r2SCAN+U run on Cr4OF11 (space group P1) finished: switching barrier upper bound = 57.0 meV/atom